r²SCAN+rVV10 gives ZnBeK2As2 [Pmmn, #59] a total magnetic moment of 0.00 μB/formula unit.
r²SCAN+rVV10 gives monoclinic GaAlO3 [C2/m] a total magnetic moment of 0.00 μB/formula unit.
r2SCAN meta-GGA gives CdPdO3 [R-3] a total magnetic moment of 0.00 μB/formula unit.
rev-vdW-DF2 predicts that Pb2BaAs2 [R-3m, #166] has a total magnetic moment of 0.00 μB/formula unit.
HSEsol gives chalcopyrite ZnGeSb2 a total magnetic moment of 0.00 μB/formula unit.
MS2 gives Cu2TiCo [Pmmm, #47] (remark: another spin order may be lower) a total magnetic moment of 0.75 μB/formula unit.
r2SCAN meta-GGA predicts that MoReP [Pnma] has a total magnetic moment of 0.00 μB/formula unit.
r²SCAN+rVV10 gives Al2Fe3Ge [C2/m, #12] a total magnetic moment of 0.00 μB/formula unit.
PBEsol+SOC predicts that Fe5ZrO3 [P31m, #157] (remark: another spin order may be lower) has a total magnetic moment of 14.13 μB/formula unit.
r²SCAN+rVV10 gives LiNaSiB3 [R-3m, #166] a total magnetic moment of 0.00 μB/formula unit.
r2SCAN meta-GGA predicts that Cu3Cr4LuO12 [Im-3, #204] (remark: doubtful; another spin order may be lower) has a total magnetic moment of 6.00 μB/formula unit.
r²SCAN+rVV10 predicts that Pd2AgF5 [C2/m, #12] has a total magnetic moment of 0.00 μB/formula unit.
r2SCAN meta-GGA predicts that Sm4Mg13Ni4Cd3 [Amm2] (remark: 4f moments left out) has a total magnetic moment of 0.00 μB/formula unit.
r2SCAN meta-GGA gives YbCaH4 [P2_1/m, #11] a total magnetic moment of 0.00 μB/formula unit.
r²SCAN+D4 gives As3Se4 [C2/m, #12] a total magnetic moment of 0.00 μB/formula unit.
r2SCAN meta-GGA gives SnNaF3 [P6_3mc, #186] a total magnetic moment of 0.00 μB/formula unit.
r2SCAN meta-GGA gives MnCaSb2 [Pnma, #62] a total magnetic moment of 0.00 μB/formula unit.
rev-vdW-DF2 gives ZrBrCl2 [Amm2, #38] a total magnetic moment of 0.00 μB/formula unit.
r2SCAN meta-GGA gives CoSc3La [Pm-3m, #221] a total magnetic moment of 0.00 μB/formula unit.
r²SCAN+U predicts that Ba2FeTiO6 [P3m1] has a total magnetic moment of 0.67 μB/formula unit.
r2SCAN meta-GGA gives Pu3NpRb4O12 [Immm, #71] a total magnetic moment of 0.00 μB/formula unit.
PBEsol+SOC predicts that RaVF6 [R-3m] has a total magnetic moment of 1.00 μB/formula unit.
PBE+U predicts that MgGd2Pt9 [R3m] (remark: another spin order may be lower) has a total magnetic moment of 14.2 μB/formula unit.
DFT-LDA gives Al3RhCo2 [P4/mmm, #123] a total magnetic moment of 0.00 μB/formula unit.
r2SCAN meta-GGA predicts that AlZn2CuTe4 [I-42m, #121] has a total magnetic moment of 0.00 μB/formula unit.
r²SCAN+rVV10 gives PdSrCl6 [F-43m, #216] a total magnetic moment of 0.00 μB/formula unit.
r²SCAN+rVV10 gives CsSnO3H3 [R3, #146] a total magnetic moment of 0.00 μB/formula unit.
DFT (PBEsol) predicts that Ni2Co4Fe [R3m, #160] (remark: another spin order may be lower) has a total magnetic moment of 10.05 μB/formula unit.
r²SCAN+rVV10 gives Cu3Tm2KSe5 [Cmcm, #63] (remark: 4f moments left out) a total magnetic moment of 0.00 μB/formula unit.
r2SCAN meta-GGA predicts that NiMn3P2 [Pmc2_1, #26] has a total magnetic moment of 4.99 μB/formula unit.
r²SCAN+rVV10 predicts that AlOF [Pmmn, #59] has a total magnetic moment of 0.00 μB/formula unit.
DFT (PBEsol) predicts that ZnMg3Sr [P4/nmm, #129] has a total magnetic moment of 0.00 μB/formula unit.